DFT results

BaAmVO4 in I4mm; r2SCAN+U; shortest V–O bond length: 1.94 Å; shortest Am–O bond length: 2.42 Å; shortest Ba–O bond length: 2.53 Å
Bi2AgTi6 in #189; DFT-r2SCAN; shortest Ti–Ag bond length: 2.59 Å; shortest Ti–Bi bond length: 2.84 Å
SnMnRb2I6 in #148; r2SCAN+U+rVV10; shortest Mn–I bond length: 2.91 Å; shortest Sn–I bond length: 3.13 Å; shortest Rb–I bond length: 3.63 Å
Zn2RuBaGe in #123; DFT-r2SCAN; shortest Ru–Ge bond length: 2.35 Å; shortest Ru–Zn bond length: 2.46 Å; shortest Ba–Zn bond length: 3.40 Å
Cr2GaTe4 in #227; r2SCAN+rVV10; shortest Ga–Te bond length: 2.68 Å; shortest Cr–Te bond length: 2.76 Å
ordered SrMg2.5Zn2.5 in #47; DFT-r2SCAN; shortest Mg–Zn bond length: 2.78 Å; Mg–Mg nearest-neighbor distance: 2.94 Å; shortest Sr–Mg bond length: 3.24 Å
K2LaNpS4 in P2/m; r2SCAN+rVV10; shortest Np–S bond length: 2.84 Å; shortest La–S bond length: 2.90 Å; shortest K–S bond length: 3.19 Å
Ga4Pd2Ba3 in #187; DFT-r2SCAN; Ga–Ga nearest-neighbor distance: 2.54 Å; shortest Pd–Ga bond length: 2.54 Å; Pd–Pd nearest-neighbor distance: 2.54 Å; shortest Ba–Pd bond length: 3.39 Å; shortest Ba–Ga bond length: 3.54 Å
VK2CsSe4 in #121; r2SCAN+rVV10; shortest V–Se bond length: 2.28 Å; shortest K–Se bond length: 3.16 Å; shortest Cs–Se bond length: 3.70 Å
Ho3DyRb4Se8 in #166; r2SCAN+rVV10; shortest Ho–Se bond length: 2.86 Å; shortest Dy–Se bond length: 2.87 Å; shortest Rb–Se bond length: 3.39 Å
Ti7Ba2O16 in #148; DFT-r2SCAN; shortest Ti–O bond length: 1.92 Å; shortest Ba–O bond length: 2.60 Å
In3Pd2RuMg3 in #189; DFT-r2SCAN; shortest Ru–In bond length: 2.71 Å; shortest Pd–In bond length: 2.77 Å; shortest Mg–Pd bond length: 2.89 Å
Bi2AlLiCs2 in #72; r2SCAN+rVV10; shortest Al–Bi bond length: 2.82 Å; shortest Li–Bi bond length: 3.02 Å; shortest Cs–Bi bond length: 3.81 Å
V4GeAsN2 in P-6m2; DFT-r2SCAN; shortest V–N bond length: 2.03 Å; shortest V–As bond length: 2.56 Å; shortest V–Ge bond length: 2.67 Å
InZn4Ag3La2 in #115; DFT-r2SCAN; shortest Ag–Zn bond length: 2.56 Å; shortest Zn–In bond length: 2.70 Å; shortest La–Ag bond length: 3.36 Å
TiLaCsO4 in #11; DFT-r2SCAN; shortest Ti–O bond length: 1.78 Å; shortest La–O bond length: 2.39 Å; shortest Cs–O bond length: 2.94 Å
PdTi6C4 in #63; DFT-r2SCAN; shortest Ti–C bond length: 2.07 Å; shortest Ti–Pd bond length: 2.50 Å
PbCu4P10 in #160; DFT-r2SCAN; P–P nearest-neighbor distance: 2.19 Å; shortest Cu–P bond length: 2.21 Å; shortest Pb–P bond length: 2.85 Å
Pd4RhLa in #65; DFT-r2SCAN; shortest Rh–Pd bond length: 2.66 Å; shortest La–Pd bond length: 3.07 Å
NpMnRbO6 in #149; r2SCAN+U; shortest Mn–O bond length: 1.90 Å; shortest Np–O bond length: 2.01 Å; shortest Rb–O bond length: 2.88 Å
In5Co2Zr4 in #10; DFT-r2SCAN; Co–Co nearest-neighbor distance: 2.60 Å; shortest Zr–Co bond length: 2.61 Å; shortest Co–In bond length: 2.80 Å; In–In nearest-neighbor distance: 2.96 Å
C14H14N2O in #2; r2SCAN+rVV10; shortest C–H bond length: 1.08 Å; shortest C–N bond length: 1.16 Å; shortest C–O bond length: 1.23 Å; C–C nearest-neighbor distance: 1.36 Å
FeTlC3O4N in #198; DFT-r2SCAN; shortest C–O bond length: 1.16 Å; shortest O–N bond length: 1.18 Å; shortest Fe–N bond length: 1.64 Å; shortest Tl–O bond length: 3.01 Å
orthorhombic Y2TiO5 in Pnma; DFT-r2SCAN; shortest Ti–O bond length: 1.77 Å; shortest Y–O bond length: 2.27 Å